Calculated properties

We ran r2SCAN+rVV10 on CsMnAs (P4/nmm) (at 300 K) and found that its 50% thermal conductivity accumulation frequency at 100 nm grain size is 53 cm-1 and its 90% thermal conductivity accumulation frequency at 100 nm grain size is 125 cm-1.

When tetragonal BeCdSn2As4 (I-42m) (at T = 600 K) is calculated with r2SCAN+rVV10, the 50% thermal conductivity accumulation frequency at 100 nm grain size is 56 cm-1 and the 90% thermal conductivity accumulation frequency at 100 nm grain size is 113 cm-1.

When trigonal BiMnSbO6 (P-31c) (at T = 600 K) is calculated with r2SCAN+U, the 50% thermal conductivity accumulation frequency at 100 nm grain size is 89 cm-1 and the 90% thermal conductivity accumulation frequency at 100 nm grain size is 361 cm-1.

When ZnSnSbAs (Cc) (at 300 K) is calculated with r2SCAN+rVV10, the 50% thermal conductivity accumulation frequency at 100 nm grain size is 53 cm-1 and the 90% thermal conductivity accumulation frequency at 100 nm grain size is 111 cm-1.

We ran r2SCAN meta-GGA on Ba4Mg(CN2)4F2 (P21/c) (at 300 K) and found that its 50% thermal conductivity accumulation frequency at 100 nm grain size is 43 cm-1.

When monoclinic SrHfGeO5 (C2/c) (at T = 300 K) is calculated with r2SCAN meta-GGA, the 50% thermal conductivity accumulation frequency at 100 nm grain size is 87 cm-1 and the 90% thermal conductivity accumulation frequency at 100 nm grain size is 429 cm-1.

We ran r2SCAN meta-GGA on tetragonal Ag2MnInS4 (I-4) (at T = 300 K) and found that its 50% thermal conductivity accumulation frequency at 100 nm grain size is 30 cm-1 and its 90% thermal conductivity accumulation frequency at 100 nm grain size is 75 cm-1.

When cubic CrSbSe (P213) (at T = 600 K) is calculated with r2SCAN meta-GGA, the 50% thermal conductivity accumulation frequency at 100 nm grain size is 62 cm-1 and the 90% thermal conductivity accumulation frequency at 100 nm grain size is 95 cm-1.

When MgTiRhGa (F-43m) (at 300 K) is calculated with r2SCAN meta-GGA, the 50% thermal conductivity accumulation frequency at 100 nm grain size is 94 cm-1 and the 90% thermal conductivity accumulation frequency at 100 nm grain size is 158 cm-1.

We ran r2SCAN+U on tetragonal MnSnGeO6 (P42nm) (at T = 300 K) and found that its 50% thermal conductivity accumulation frequency at 100 nm grain size is 129 cm-1 and its 90% thermal conductivity accumulation frequency at 100 nm grain size is 275 cm-1.

We ran r2SCAN+rVV10 on AgCu2NbSe4 (P-42m) (at 300 K) and found that its 50% thermal conductivity accumulation frequency at 100 nm grain size is 34 cm-1 and its 90% thermal conductivity accumulation frequency at 100 nm grain size is 69 cm-1.

We ran r2SCAN meta-GGA on Li4As2O7 (P-1) (at 300 K) and found that its 50% thermal conductivity accumulation frequency at 100 nm grain size is 69 cm-1 and its 90% thermal conductivity accumulation frequency at 100 nm grain size is 251 cm-1.

When spinel ZnIn2O4 (Fd-3m) (at 600 K) is calculated with r2SCAN meta-GGA, the 50% thermal conductivity accumulation frequency at 100 nm grain size is 75 cm-1 and the 90% thermal conductivity accumulation frequency at 100 nm grain size is 181 cm-1.

We ran r2SCAN meta-GGA on β-lanthanum disulphide (at T = 300 K) and found that its 50% thermal conductivity accumulation frequency at 100 nm grain size is 65 cm-1 and its 90% thermal conductivity accumulation frequency at 100 nm grain size is 144 cm-1.

When PbBi2CdO6 (R3) (at 300 K) is calculated with r2SCAN meta-GGA, the 50% thermal conductivity accumulation frequency at 100 nm grain size is 44 cm-1 and the 90% thermal conductivity accumulation frequency at 100 nm grain size is 141 cm-1.

We ran r2SCAN meta-GGA on Dy2O2S (P-3m1) (at 600 K) and found that its 50% thermal conductivity accumulation frequency at 100 nm grain size is 87 cm-1 and its 90% thermal conductivity accumulation frequency at 100 nm grain size is 181 cm-1.